DFT results

At the PET-OMAD-S (machine-learned potential) level, ZrCuSiAs (P4/nmm, #129) shows a unit cell volume (Z = 2) of 125.9 Å³.
At the CHGNet 0.3.0 (machine-learned potential) level, RuIr (P-6m2) shows a unit cell volume (2 atoms) of 28.41 Å³.
At the HSE06 level, PbTeO3 (R3m) shows a unit cell volume (hexagonal axes, 15 atoms) of 308.7 Å³.
At the r2SCAN+rVV10 level, the strontium calcium lanthanum telluride SrCaLa2Te4 (P2/m, #10) shows a unit cell volume of 271.1 Å³ and a number of formula units Z of 1.
According to r²SCAN, Pb2Mg3S4Se (R3m) has a unit cell volume (hexagonal axes, Z = 3) of 827.8 Å³ and a volume per atom of 27.59 Å³.
At the HSE06 level, AuZnGa2 (Cmcm) shows a unit cell volume (16 atoms) of 282.7 Å³.
According to PET-OMat-S (machine-learned potential), the tantalum zirconium tungsten carbide Ta3ZrW2C3 (P3m1, #156) has a unit cell volume (Z = 1) of 125.5 Å³.
At the MACE-MPA-0 (machine-learned potential) level, PdPtZnTe6 (P312) shows a unit cell volume (9 atoms) of 233.8 Å³.
At the PET-OMAD-S (machine-learned potential) level, the rubidium potassium mercury antimonide RbKHgSb (F-43m, #216) shows a unit cell volume (16 atoms) of 512.4 Å³.
At the LDA level, the strontium iodide SrI2 (R-3m, #166) shows a unit cell volume (hexagonal axes) of 756.1 Å³ and a number of atoms in the cell of 18.
According to PBEsol, the indium gallium nitride InGa3N4 (Cm, #8) has a unit cell volume of 394.2 Å³ and a number of atoms in the cell of 32.
According to revTPSS, ZrMoN2 (P4/mmm) has a unit cell volume of 44.21 Å³, a number of formula units Z of 1 and a volume per atom of 11.05 Å³.
At the r2SCAN+U+rVV10 level, the potassium vanadium bromide KV2Br6 (C2/m, #12) shows a unit cell volume of 548.1 Å³, a number of atoms in the cell of 18 and a volume per atom of 30.45 Å³.
According to r²SCAN, tetragonal scheelite BiVO4 (I4_1/a, #88) has a unit cell volume of 305.0 Å³ and a number of formula units Z of 4.
At the PBEsol level, Mn2CuZn intermetallic (P4/mmm, #123) shows a unit cell volume of 50.24 Å³ and a number of atoms in the cell of 4.
According to MACE-MPA-0 (machine-learned potential), fcc Sb has a unit cell volume (4 atoms) of 108.5 Å³ and a volume per atom of 27.13 Å³.
According to r2SCAN+rVV10, C14H18Cl2N2Pd (P-1, #2) has a unit cell volume of 360.4 Å³ and a number of atoms in the cell of 37.
According to PBE, rock salt SrTe has a unit cell volume of 305.7 Å³ and a number of formula units Z of 4.
At the SCAN level, simple cubic Bi (Pm-3m) shows a unit cell volume (1 atom) of 33.65 Å³.
According to PBEsol, Zr2Al3C4 (P63/mmc) has a unit cell volume of 213.2 Å³ and a number of atoms in the cell of 18.
At the optB88-vdW level, SrRh2GeP (I4mm, #107) (remark: doubtful: it relaxed to a cell whose proportions differ from the given one's by over 8%) shows a unit cell volume of 191.4 Å³, a number of atoms in the cell of 10 and a volume per atom of 19.14 Å³.
At the SevenNet-l3i5 (machine-learned potential) level, MoCrAl intermetallic (I4mm, #107) shows a unit cell volume of 83.73 Å³ and a number of atoms in the cell of 6.
According to OFR2, the lead sulfide PbS2 (Pa-3, #205) has a unit cell volume (Z = 4) of 322.7 Å³.
At the HSE06+D3 level, Y2ZrGeSe6 (P2/c, #13) shows a unit cell volume (40 atoms) of 1041 Å³.
At the r²SCAN level, Pb4SnSe2Te3 (R3m, #160) shows a unit cell volume (hexagonal axes, 30 atoms) of 963.6 Å³.
According to PBEsol, Mg2Cd4S3Se3 (P3m1, #156) has a unit cell volume (12 atoms) of 307.6 Å³.
At the TM level, BaPtCu4 intermetallic (P-6m2, #187) shows a unit cell volume (Z = 1) of 100.3 Å³ and a volume per atom of 16.72 Å³.
At the r2SCAN+rVV10 level, Cu2TcOCl4 (C2/m) shows a unit cell volume of 313.3 Å³ and a number of formula units Z of 2.
At the rigid-ion Morse (force field) level, Mg4SiGeO8 (F-43m, #216) shows a unit cell volume of 562.2 Å³ and a number of atoms in the cell of 56.
According to MACE-MPA-0+D3(BJ) (machine-learned potential), the calcium titanium tin oxide CaTi2SnO6 (P4/mmm, #123) has a unit cell volume (10 atoms) of 118.1 Å³.
At the PBEsol level, Li6Ba4TaNbN8 (C2, #5) shows a unit cell volume of 598.6 Å³ and a number of formula units Z of 2.
At the r²SCAN level, NbGa intermetallic (I4_1/amd, #141) shows a unit cell volume of 263.9 Å³ and a number of formula units Z of 8.